Computed values

crystal	space group	functional	remark	result
MnInAl2	#129	r2SCAN meta-GGA	-	decomposition energy ΔEd (compound minus competing phases) 34 meV per atom; E_coh 3.37 eV atom⁻¹
CsAg3Hg2SnAs4Te2Se10	P1	r2SCAN+rVV10	with spin-orbit coupling	decomposition energy ΔEd (compound minus competing phases) 31 meV per atom